Task: estimate the r2SCAN result for Au₂AgMg in I4/mmm, tetragonal.
Answer: NN Ag–Au separation 2.88 Å and NN Mg–Au separation 2.88 Å

Task: estimate the r2SCAN result for Ga₃Co₂Sc in Cmcm, orthorhombic.
Answer: NN Co–Ga separation 2.35 Å and NN Sc–Co separation 2.85 Å

Task: estimate the r2SCAN result for CrNiIr in Imm2.
Answer: NN Cr–Ir separation 2.58 Å and NN Cr–Ni separation 2.59 Å

Q: What does r2SCAN give for SrFePtO6 in P312?
A: The NN Fe–O separation is 1.84 Å, the NN Pt–O separation is 1.96 Å and the NN Sr–O separation is 2.51 Å.

Q: What does r2SCAN give for ScHf3Rh12 in P4/mmm?
A: The NN Hf–Rh separation is 2.76 Å, the minimum Rh–Rh interatomic distance is 2.76 Å and the NN Sc–Rh separation is 2.76 Å.

Q: What does r2SCAN+rVV10 give for PdN₄H₁₂I₈ in P2₁/m, monoclinic?
A: The NN N–H separation is 1.02 Å, the NN Pd–N separation is 2.05 Å, the NN H–I separation is 2.66 Å and the minimum I–I interatomic distance is 2.81 Å.

Q: What does r2SCAN give for K3Ta2AsS11 in Cc?
A: The minimum S–S interatomic distance is 2.06 Å, the NN Ta–S separation is 2.22 Å, the NN As–S separation is 2.24 Å and the NN K–S separation is 3.16 Å.

Task: estimate the r2SCAN result for CdCrBaH₆ in P-6m2, hexagonal.
Answer: NN Cr–H separation 1.73 Å, NN Cd–H separation 2.02 Å and NN Ba–H separation 2.82 Å

Task: estimate the r2SCAN result for InRhLa in P-62m, hexagonal.
Answer: NN Rh–In separation 2.78 Å and NN La–Rh separation 3.09 Å

Q: What does r2SCAN+rVV10 give for Pt₅PdBa₁₂ in C2/m, monoclinic?
A: The NN Ba–Pt separation is 3.11 Å and the NN Ba–Pd separation is 3.15 Å.

Task: estimate the r2SCAN result for Ga₃V₄Sc₂N₃ in C2/c, monoclinic.
Answer: NN V–N separation 1.99 Å, NN Sc–N separation 2.20 Å and minimum Ga–Ga interatomic distance 2.64 Å

Task: estimate the r2SCAN result for CuMgSrGe₂ in I-4m2, tetragonal.
Answer: minimum Ge–Ge interatomic distance 2.53 Å, NN Cu–Ge separation 2.63 Å, NN Mg–Ge separation 2.63 Å and NN Sr–Ge separation 3.31 Å

Q: What does r2SCAN give for Ir₁₂Y₂Si₇ in P-3, trigonal?
A: The NN Ir–Si separation is 2.37 Å and the NN Y–Si separation is 3.05 Å.

Task: estimate the r2SCAN result for Al₂CuPd₂MgY₃ in Amm2, orthorhombic.
Answer: NN Cu–Al separation 2.57 Å, NN Mg–Cu separation 2.70 Å, NN Pd–Al separation 2.81 Å, NN Y–Pd separation 2.88 Å and NN Y–Cu separation 2.89 Å

Q: What does r2SCAN+U give for CeTl₂NaI₆ in R3, rhombohedral?
A: The NN Ce–I separation is 3.14 Å, the NN Na–I separation is 3.19 Å and the NN Tl–I separation is 3.53 Å.

Q: What does r2SCAN give for YLaS₂ in R-3m, rhombohedral?
A: The NN Y–S separation is 2.77 Å and the NN La–S separation is 2.94 Å.

Task: estimate the r2SCAN+rVV10 result for C₁₁H₁₀BrF₃N₂O₃S in P-1, triclinic.
Answer: NN C–H separation 1.08 Å, NN C–N separation 1.33 Å, NN C–F separation 1.34 Å, NN O–S separation 1.45 Å and NN N–Br separation 2.08 Å

Task: estimate the r2SCAN result for Zr4SnC2Te in P-6m2.
Answer: NN Zr–C separation 2.34 Å, NN Zr–Te separation 2.95 Å and NN Zr–Sn separation 3.12 Å

Q: What does r2SCAN+rVV10 give for C₁₉H₁₂F₆O in Pc, monoclinic?
A: The NN C–H separation is 1.08 Å, the NN C–O separation is 1.23 Å, the minimum C–C interatomic distance is 1.34 Å and the NN C–F separation is 1.34 Å.

Task: estimate the r2SCAN result for RhScAs in Pnma, orthorhombic.
Answer: NN Rh–As separation 2.48 Å and NN Sc–As separation 2.77 Å

Task: estimate the r2SCAN result for IrRh₂LaB in P4/mmm, tetragonal.
Answer: NN Ir–B separation 2.11 Å, NN Rh–B separation 2.15 Å and NN La–Rh separation 3.01 Å

Q: What does r2SCAN give for Zn₃Ni₄Zr in Pmma, orthorhombic?
A: The NN Ni–Zn separation is 2.48 Å and the NN Zr–Ni separation is 2.63 Å.

Task: estimate the r2SCAN+rVV10 result for InAuPtTe₃ in Cmcm, orthorhombic.
Answer: NN Pt–Te separation 2.67 Å, NN Au–Te separation 2.74 Å and NN Au–In separation 2.79 Å

Task: estimate the r2SCAN+rVV10 result for In₃YSm₂Te₆ in C2/m, monoclinic.
Answer: NN Y–Te separation 3.09 Å, NN Sm–Te separation 3.13 Å and NN In–Te separation 3.36 Å